Calculated properties

rhombohedral PdMgO3 (R3c, no. 161), calculated at 300 K | r2SCAN | lattice thermal conductivity along the a axis 34 W/m-K | phonon thermal conductivity along b 34 W/m-K | lattice thermal conductivity along [001] 42 W/m-K
monoclinic AuBiO2 (P21/m, no. 11), calculated at 600 K | r2SCAN+rVV10 | lattice thermal conductivity along the a axis 3.0 W/m-K | phonon thermal conductivity along b 2.7 W/m-K | lattice thermal conductivity along [001] 1.9 W/m-K
Y3In5O12 (Ia-3d), at 300 K | r2SCAN | lattice contribution to the thermal conductivity 2.0 W/m-K | phonon thermal conductivity of the isotopically pure crystal 2.0 W/m-K | lattice thermal conductivity at a grain size of 100 nm 1.6 W/m-K | lattice contribution to the thermal diffusivity 0.82 mm²/s | constant-volume heat capacity 2.43 MJ/(m³ K) | anharmonic phonon linewidth as a percentage of phonon frequency (weighted by heat capacity) 4.9
orthorhombic CrSbO4 (Cmmm, no. 65), calculated at 300 K | r2SCAN+U | lattice thermal conductivity along the a axis 46 W/m-K | phonon thermal conductivity along b 35 W/m-K | lattice thermal conductivity along [001] 75 W/m-K
triclinic Mo3Ca2O8 (P-1, no. 2), calculated at 300 K | r2SCAN+U | lattice contribution to the thermal conductivity 7.7 W/m-K | phonon thermal conductivity of the isotopically pure crystal 7.8 W/m-K | lattice thermal conductivity at a grain size of 100 nm 5.0 W/m-K | lattice contribution to the thermal diffusivity 3.2 mm²/s | constant-volume heat capacity 2.39 MJ/(m³ K) | anharmonic phonon linewidth as a percentage of phonon frequency (weighted by heat capacity) 1.6
orthorhombic SnBa2Sb2 (Cmc21, no. 36), calculated at 300 K | r2SCAN+rVV10 | lattice thermal conductivity along the a axis 1.6 W/m-K | phonon thermal conductivity along b 0.85 W/m-K | lattice thermal conductivity along [001] 0.92 W/m-K
tetragonal Al4Bi2BaO12 (I4/m, no. 87), calculated at 300 K | r2SCAN | lattice thermal conductivity along the a axis 5.0 W/m-K | phonon thermal conductivity along b 5.0 W/m-K | lattice thermal conductivity along [001] 6.0 W/m-K
Cd2Si2As3P (C2), at 300 K | r2SCAN | lattice contribution to the thermal conductivity 8.4 W/m-K | phonon thermal conductivity of the isotopically pure crystal 8.6 W/m-K | lattice thermal conductivity at a grain size of 100 nm 2.9 W/m-K | lattice contribution to the thermal diffusivity 5.3 mm²/s | constant-volume heat capacity 1.60 MJ/(m³ K) | anharmonic phonon linewidth as a percentage of phonon frequency (weighted by heat capacity) 0.97
tetragonal Fe8CoZn3O16 (P-4m2, no. 115), calculated at 600 K | r2SCAN+U | lattice contribution to the thermal conductivity 8.9 W/m-K | phonon thermal conductivity of the isotopically pure crystal 8.9 W/m-K | lattice thermal conductivity at a grain size of 100 nm 5.1 W/m-K | lattice contribution to the thermal diffusivity 2.5 mm²/s | constant-volume heat capacity 3.59 MJ/(m³ K) | anharmonic phonon linewidth as a percentage of phonon frequency (weighted by heat capacity) 4.3
tetragonal Mg2TeS (I-42d, no. 122), calculated at 300 K | r2SCAN+rVV10 | lattice contribution to the thermal conductivity 8.4 W/m-K | phonon thermal conductivity of the isotopically pure crystal 8.8 W/m-K | lattice thermal conductivity at a grain size of 100 nm 3.9 W/m-K | lattice contribution to the thermal diffusivity 6.2 mm²/s | constant-volume heat capacity 1.37 MJ/(m³ K) | anharmonic phonon linewidth as a percentage of phonon frequency (weighted by heat capacity) 0.85
monoclinic MoGd2O6, calculated at 300 K | r2SCAN | lattice thermal conductivity along the a axis 2.4 W/m-K | phonon thermal conductivity along b 2.3 W/m-K | lattice thermal conductivity along [001] 3.1 W/m-K
SiPN3 (P21), at 600 K | r2SCAN | lattice contribution to the thermal conductivity 44 W/m-K | phonon thermal conductivity of the isotopically pure crystal 44 W/m-K | lattice thermal conductivity at a grain size of 100 nm 21 W/m-K | lattice contribution to the thermal diffusivity 15 mm²/s | constant-volume heat capacity 2.99 MJ/(m³ K) | anharmonic phonon linewidth as a percentage of phonon frequency (weighted by heat capacity) 0.85
monoclinic TiSnP2O8 (P21/m, no. 11), calculated at 600 K | r2SCAN | lattice thermal conductivity along the a axis 1.7 W/m-K | phonon thermal conductivity along b 2.1 W/m-K | lattice thermal conductivity along [001] 1.3 W/m-K
monoclinic Mg3BaGeN4 (Cm, no. 8), calculated at 300 K | r2SCAN | lattice thermal conductivity along the a axis 5.7 W/m-K | phonon thermal conductivity along b 9.7 W/m-K | lattice thermal conductivity along [001] 5.4 W/m-K
orthorhombic Lu2SrO4 (Cmcm, no. 63), calculated at 600 K | r2SCAN | lattice thermal conductivity along the a axis 5.7 W/m-K | phonon thermal conductivity along b 3.8 W/m-K | lattice thermal conductivity along [001] 3.1 W/m-K
ScZr3Sb2 (I4mm), at 300 K | r2SCAN (remark: metallic, and in good metals electrons carry most of the heat; the lattice part leaves out scattering by electrons, so may be too high) | lattice thermal conductivity along the a axis 13 W/m-K | phonon thermal conductivity along b 13 W/m-K | lattice thermal conductivity along [001] 5.3 W/m-K
tetragonal Ra2H2Te (I4/mmm, no. 139), calculated at 300 K | r2SCAN+rVV10 | lattice contribution to the thermal conductivity 2.6 W/m-K | phonon thermal conductivity of the isotopically pure crystal 2.6 W/m-K | lattice thermal conductivity at a grain size of 100 nm 1.9 W/m-K | lattice contribution to the thermal diffusivity 2.4 mm²/s | constant-volume heat capacity 1.07 MJ/(m³ K) | anharmonic phonon linewidth as a percentage of phonon frequency (weighted by heat capacity) 2.6
orthorhombic CuSrO2 (Cmcm, no. 63), calculated at 300 K | r2SCAN | lattice thermal conductivity along the a axis 5.0 W/m-K | phonon thermal conductivity along b 6.5 W/m-K | lattice thermal conductivity along [001] 11 W/m-K
triclinic TiMg4N4 (P-1, no. 2), calculated at 300 K | r2SCAN | lattice contribution to the thermal conductivity 13 W/m-K | phonon thermal conductivity of the isotopically pure crystal 13 W/m-K | lattice thermal conductivity at a grain size of 100 nm 8.2 W/m-K | lattice contribution to the thermal diffusivity 5.1 mm²/s | constant-volume heat capacity 2.56 MJ/(m³ K) | anharmonic phonon linewidth as a percentage of phonon frequency (weighted by heat capacity) 1.1
CaGaB3O7 (Cmme), at 300 K | r2SCAN | lattice contribution to the thermal conductivity 8.1 W/m-K | phonon thermal conductivity of the isotopically pure crystal 8.2 W/m-K | lattice thermal conductivity at a grain size of 100 nm 5.9 W/m-K | lattice contribution to the thermal diffusivity 3.0 mm²/s | constant-volume heat capacity 2.70 MJ/(m³ K) | anharmonic phonon linewidth as a percentage of phonon frequency (weighted by heat capacity) 1.8
monoclinic Cu2Al6O17B4 (Cm, no. 8), calculated at 600 K | r2SCAN | lattice contribution to the thermal conductivity 1.8 W/m-K | phonon thermal conductivity of the isotopically pure crystal 1.8 W/m-K | lattice thermal conductivity at a grain size of 100 nm 1.7 W/m-K | lattice contribution to the thermal diffusivity 0.57 mm²/s | constant-volume heat capacity 3.20 MJ/(m³ K) | anharmonic phonon linewidth as a percentage of phonon frequency (weighted by heat capacity) 6.7
orthorhombic Nb2CuO6, calculated at 300 K | r2SCAN | lattice thermal conductivity along the a axis 3.5 W/m-K | phonon thermal conductivity along b 5.5 W/m-K | lattice thermal conductivity along [001] 5.0 W/m-K
K3SbS3 (P213), at 300 K | r2SCAN+rVV10 | lattice contribution to the thermal conductivity 0.51 W/m-K | phonon thermal conductivity of the isotopically pure crystal 0.51 W/m-K | lattice thermal conductivity at a grain size of 100 nm 0.44 W/m-K | lattice contribution to the thermal diffusivity 0.38 mm²/s | constant-volume heat capacity 1.33 MJ/(m³ K) | anharmonic phonon linewidth as a percentage of phonon frequency (weighted by heat capacity) 4.8
UO3 (P212121), at 600 K | r2SCAN | lattice thermal conductivity along the a axis 2.3 W/m-K | phonon thermal conductivity along b 2.4 W/m-K | lattice thermal conductivity along [001] 1.6 W/m-K